Calculated properties

Compound & Space group & Method & Result \\
\hline
cubic AlGaCuNi & #216 & r2SCAN meta-GGA & interband contribution to ε$_2$ at 0.5 eV 5.5; interband contribution to ε$_2$ at 0.75 eV 3.4; interband contribution to ε$_2$ at 1 eV 3.5; interband contribution to ε$_2$ at 1.25 eV 2.1; interband contribution to ε$_2$ at 1.5 eV 2.2; interband contribution to ε$_2$ at 2 eV 26 \\
monoclinic Al$_3$Mg$_6$Ba & #14 & r2SCAN meta-GGA & average QTAIM atomic volume of Ba 29.2 Å³; average QTAIM atomic volume of Mg 13.9 Å³; average QTAIM atomic volume of Al 42.6 Å³ \\